Calculated properties

compound, functional, remark, result
hexagonal SrAgP(0001)/rhombohedral IGZO(11-20) junction, r2SCAN+rVV10, -, work of separation per unit area 1.25 J/m²; shortest interatomic distance across the interface 2.33 Å; interface dipole potential step ΔV -2.41 eV
orthorhombic V2B3(010)/tetragonal BaNb4O6(001) junction, r2SCAN+rVV10, -, work of separation per unit area 4.61 J/m²; shortest interatomic distance across the interface 1.99 Å; contact potential V_c 1.08 eV
trigonal IrGe4(0001)/tetragonal silver aluminum selenide (103) junction, r2SCAN+rVV10, this method failed a lab check: work of separation, work of separation per unit area 1.15 J/m²
orthorhombic Rb2PtS2(011)/double perovskite tricalcium tungstate (001) junction, r2SCAN+rVV10, -, work of separation per unit area 0.53 J/m²; shortest interatomic distance across the interface 2.82 Å; interface dipole potential step ΔV -0.93 eV
F-43m AlAs(110) on P-4m2 InGaAs2(112) [zincblende (110)], r2SCAN+rVV10, -, work of separation per unit area 1.71 J/m²; shortest interatomic distance across the interface 2.45 Å; interface dipole potential step ΔV 0.0431 eV
fcc nickel(111)/trigonal CaMg2As2(0001) junction, r2SCAN+rVV10, this method failed a lab check: work of separation, work of separation per unit area 1.57 J/m²
cubic ScPd3(111)/hexagonal chromium aluminum carbide (0001) junction, r2SCAN+rVV10, -, work of separation per unit area 4.59 J/m²; shortest interatomic distance across the interface 2.58 Å; contact potential V_c 0.01 eV
hexagonal Ta3AlC2(0001)/hexagonal Pm(0001) junction, r2SCAN+rVV10, -, work of separation per unit area 3.09 J/m²; shortest interatomic distance across the interface 3.02 Å; contact potential V_c 1.68 eV
cubic hafnium dodecaboride (100)/simple cubic polonium(100) junction, r2SCAN+rVV10, -, work of separation per unit area 1.19 J/m²; shortest interatomic distance across the interface 2.39 Å; contact potential V_c -0.67 eV
orthorhombic YGe(111)/tetragonal Nb5Se4(110) junction, r2SCAN+rVV10, -, work of separation per unit area 1.33 J/m²; shortest interatomic distance across the interface 2.79 Å; contact potential V_c -0.01 eV
rhombohedral KPrTe2(0001)/titanium dioxide (101) [P4_2/mnm] junction, r2SCAN+rVV10, -, work of separation per unit area 0.322 J/m²; shortest interatomic distance across the interface 2.76 Å; interface dipole potential step ΔV -2.03 eV
monoclinic barium orthotitanate (001)/monoclinic HgCdO2(11-1) junction, r2SCAN+rVV10, -, work of separation per unit area 0.673 J/m²; shortest interatomic distance across the interface 2.28 Å; interface dipole potential step ΔV -1.22 eV